First-principles data

CuInS (space group R3̄m, No. 166) by PET-OMat-S (machine-learned potential) => ΔEf 0.0 eV/atom
As₂Ba₂O₂Zn₃ (space group I4/mmm, No. 139) by r²SCAN => ΔEf -1.5 eV/atom
Rb5NbS4F2 (space group Amm2) by r2SCAN+rVV10 => ΔEf -1.9 eV/atom
2H-LiNbS₂ by r²SCAN => ΔEf -1.5 eV/atom
CaNbO3 (space group R3c) by GGA-PBEsol => ΔEf -2.9 eV/atom
Ag₃Cd₂ (space group Immm, No. 71) by HSE => ΔEf -0.1 eV/atom
K3Np2VSe6 (space group C2/m) by r2SCAN+rVV10 => ΔEf -1.6 eV/atom
Ga₃La₂Pd₄Zn (space group P4̄m2, No. 115) by r²SCAN => ΔEf -0.8 eV/atom
monoclinic BiMnO₃ (space group C2/c, No. 15) by vdW-DF3-opt2 => ΔEf -1.6 eV/atom
Li₄P₂Sr (space group R3̄m, No. 166) by GGA-PBEsol => ΔEf -0.9 eV/atom
BaGaNiPd (space group P2/m, No. 10), superlattice, 1/1 stacking by GGA-PBEsol => ΔEf -0.5 eV/atom
CoNi₅Pt₄ (space group P4/mmm, No. 123) by r²SCAN => ΔEf -0.1 eV/atom
cubic Hf₃N₄ by DFT-LDA => ΔEf -1.9 eV/atom
Co₂FeGa₂Ir₂Mn (space group P4̄m2, No. 115) by GGA-PBEsol => ΔEf -0.3 eV/atom
C₁₂H₁₄Cl₂N₂Pd (space group P1̄, No. 2) by r2SCAN+rVV10 => ΔEf -0.1 eV/atom
CaZr4Zn5 (space group P4/mmm) by HSE (remark: doubtful: it includes the strain energy of another functional's geometry) => ΔEf -0.3 eV/atom